At the r²SCAN level, Pd8InTe2 [C2/m] (remark: metallic, and in good metals electrons carry most of the heat) shows a Wiedemann–Franz electronic thermal conductivity at 300 K of 36 W/(m K), a B/G of 3.77, a v_l of 3.83 km s⁻¹, a sound velocity v_T (shear mode) of 1.70 km s⁻¹, an average sound velocity of 1.91 km s⁻¹, a Θ_D of 221 K and a minimum lattice thermal conductivity of 0.60 W/(m K).
At the r²SCAN level, Ca₂YZn [P4mm] (remark: metallic, and in good metals electrons carry most of the heat) shows a Wiedemann–Franz electronic thermal conductivity at 300 K of 14 W/(m K), a B/G of 1.43, a v_l of 4.31 km s⁻¹, a sound velocity v_T (shear mode) of 2.59 km s⁻¹, an average sound velocity of 2.87 km s⁻¹, a Θ_D of 270 K and a minimum lattice thermal conductivity of 0.53 W/(m K).
According to r²SCAN, V₄CP₂N [P3̄m1] (remark: metallic, and in good metals electrons carry most of the heat) has a Wiedemann–Franz electronic thermal conductivity at 300 K of 18 W/(m K), a B/G of 1.70, a v_l of 8.75 km s⁻¹, a sound velocity v_T (shear mode) of 5.02 km s⁻¹, an average sound velocity of 5.58 km s⁻¹, a Θ_D of 747 K and a minimum lattice thermal conductivity of 2.1 W/(m K).
According to r2SCAN+rVV10, SrCaRhGa [R3m] (remark: metallic, and in good metals electrons carry most of the heat) has a κ_e at 300 K (Wiedemann–Franz, r2SCAN) of 28 W/(m K), a B/G of 3.15, a v_l of 3.30 km s⁻¹, a sound velocity v_T (shear mode) of 1.56 km s⁻¹, an average sound velocity of 1.76 km s⁻¹, a Θ_D of 168 K and a minimum lattice thermal conductivity of 0.37 W/(m K).